First-principles data

According to r2SCAN, dilute-limit Si incorporation in orthorhombic LaNi$_2$Al$_3$ [Cmcm] (remark: it replaces Al) has a solution energy at the solubility limit of 0.21 eV and a solute misfit volume of -4.0 Å³ per solute atom.
As measured, BeSe (zincblende, F-43m) has a smallest direct gap of 5.5 eV (direct gap at zone centre). At the PBEsol+D3 level, tetragonal beryllium selenide [P4$_2$/mnm] shows a computed lowest direct band-gap energy E$_{dir}$ of 4.053 eV.
At the r2SCAN level, Ca3Al [Cmcm] shows a mean atomic volume of 34.9 Å³/atom.
At the HSE06 level, the (0 0 1) face of monoclinic Co$_5$Pt$_2$ [C2/m] (film thickness 11.4 Å) shows a DOS within ~0.2 eV of E$_F$ of 0.282 states/eV per atom, a spin polarization P close to the Fermi level of -27.41 % and a largest local magnetic moment (spin contribution) of 2.361 μ_B.
According to vdW-DF-cx, tetragonal MgGeS$_2$ [P4/mmm] (remark: without LO-TO splitting) has a highest Γ-point phonon frequency of 243 cm-1.
At the LDA level, tetragonal Zn$_5$STe$_4$ [I$\bar{4}$] shows an elastic-constant Debye temperature T$_D$ of 252.1 K.
According to r2SCAN, TbAu2Al2 [P4/nmm, No. 129] has a g(E$_F$) of 0.40 per eV per atom.
At the HSE06 level, rhombohedral Na$_3$CoSc$_3$O$_8$ [R$\bar{3}$m] shows a maximum absolute site-projected moment within Co spheres of 1.14 μ_B.
According to r2SCAN+rVV10, KY2AuTe4 [Cmcm, No. 63] has a closest Au–Te contact distance of 2.73 Å, a closest Y–Te contact distance of 3.06 Å and a closest K–Te contact distance of 3.37 Å.
At the HISS level, a neutral native Ga interstitial in tetragonal Zr$_4$FeGa [P4/mcc] (24-atom supercell) shows a DOS within ~0.4 eV of E$_F$ of 0.703 states/eV per atom.
At the r2SCAN level, monoclinic Li$_4$Sc$_3$Zr$_7$Co$_8$Cu$_3$Sn$_6$Sb$_4$ [Cm] shows a formation energy from the elements of -0.53 eV/atom.
At the r2SCAN+U+rVV10 shifted to the HSE06 gap level, orthorhombic Cr$_3$Cl$_5$F [Cmmm] shows a refractive index for 589 nm light polarised parallel to the a-axis of 1.87, a RI at 589 nm (along b) of 1.86 and an index of refraction for c-polarized light (589 nm) of 1.91.
At the r2SCAN+rVV10 level, monoclinic Au$_2$SeBr$_6$ [C2/c] shows an electric field gradient (EFG) V$_{zz}$ at selenium nuclei of -3.79 ×10²¹ V/m² and an EFG asymmetry (Se) of 1.
According to PBEsol, a neutral Al-on-Ga antisite defect in orthorhombic InGa$_2$Al$_5$N$_8$ [C222] (32-atom supercell) has a median optical excitation energy of 7.544 eV.
At the HSE06 with spin–orbit coupling level, free holes in hexagonal NaBaBi [P$\bar{6}$2m] shows a highest power factor normalised by the relaxation time at 300 K with a Seebeck coefficient of magnitude no less than 100 microvolts per K of 2.7 ×10¹⁰ W/(m K² s).
According to r2SCAN+rVV10, Cu at the Si position in zinc-blende SiGe [F$\bar{4}$3m] (1 out of 27) (remark: doubtful) has a total spin magnetic moment of the cell of 0.249 μ_B and a largest local magnetic moment (spin contribution) of 0.029 μ_B.